Sc2NiZn (space group P4/mmm) was studied in hybrid DFT (HSE06), where its unit cell volume (4 atoms) equals 69.13 Å³ and its volume per atom equals 17.28 Å³. PdPtNiSi3 (space group R3m) was studied in DFT (r2SCAN), where its unit cell volume (hexagonal axes) equals 266.1 Å³ and its number of formula units Z equals 3. InGaAlP3 (space group P3m1) was studied in DFT-PBEsol, where its unit cell volume (Z = 1) equals 131.5 Å³ and its volume per atom equals 21.92 Å³. LaYMgZn (space group F-43m) was studied in DFT (r2SCAN), where its unit cell volume (16 atoms) equals 429.4 Å³. Within r2SCAN+D4, SbF3 (space group R3m) is found to have a unit cell volume (hexagonal axes) of 196.2 Å³ and a number of atoms in the cell of 12. tetragonal BiOI (space group P4/nmm) was studied in r2SCAN+rVV10, where its volume of the conventional unit cell (6 atoms) equals 147.2 Å³. Within DFT (r2SCAN), B1 LaS is found to have a cell volume (Z = 4) of 204.3 Å³. Zn2WCu12 (space group C2/m) was studied in PET-OMat-S (machine-learned potential), where its cell volume equals 376.4 Å³, its number of atoms in the cell equals 30 and its volume per atom equals 12.55 Å³. Within DFT (r2SCAN), YbFe4Sb12 (space group Im-3) is found to have a unit cell volume of 775.2 Å³ and a number of atoms in the cell of 34. Rh2Cu3Pt3 (space group C222) was studied in PET-OMAD-S (machine-learned potential), where its unit cell volume (Z = 2) equals 214.1 Å³. PrCoGe3 (space group I4mm) was studied in DFT-PBEsol, where its unit cell volume equals 174.7 Å³ and its number of atoms in the cell equals 10. W2B (space group I4/mcm) was studied in MACE-MPA-0 (machine-learned potential), where its volume of the unit cell (Z = 4) equals 147.7 Å³ and its volume per atom equals 12.31 Å³. SrHSI (space group P63mc) was studied in DFT-PBEsol, where its cell volume (Z = 2) equals 229.4 Å³ and its volume per atom equals 28.67 Å³. Within DFT-PBE, CoCdIn4 (space group I4/mcm) is found to have a unit cell volume of 527.8 Å³ and a number of formula units Z of 4. Within PET-MAD-S 1.6 (machine-learned potential), Bi2InS4I (space group C2/m) is found to have a cell volume V (16 atoms) of 434.8 Å³. Within r2SCAN+rVV10, LiGeTe2 (space group P-1) is found to have a unit cell volume (24 atoms) of 679.0 Å³. Within vdW-DF-cx, LiSmS2 (space group P63mc) is found to have a unit cell volume (8 atoms) of 168.4 Å³ and a volume per atom of 21.05 Å³. ZrIrZnIn (space group F-43m) was studied in SCAN, where its volume of the unit cell equals 271.5 Å³ and its number of atoms in the cell equals 16. Within r2SCAN+U, BaCu(SeO4)2 (space group P-1) is found to have a volume of the unit cell (Z = 1) of 165.6 Å³ and a volume per atom of 13.80 Å³. Cd2Zn3S3Se2 (space group R3m) was studied in DFT-PBEsol, where its conventional cell volume (hexagonal axes, 30 atoms) equals 680.1 Å³. Within SevenNet-l3i5 (machine-learned potential), K2TlNbO4 (space group I-42m) is found to have a cell volume V of 338.0 Å³ and a number of atoms in the cell of 16. Within RPBE, beta-NbPt3 is found to have a unit cell volume (16 atoms) of 259.0 Å³ and a volume per atom of 16.19 Å³. Within DFT (r2SCAN), Y3PtAl3Si2 (space group P-62m) is found to have a cell volume (9 atoms) of 174.2 Å³. Within DFT-PBEsol, KBaMo6S6 (space group P-6) is found to have a unit-cell volume of 280.2 Å³ and a number of formula units Z of 1.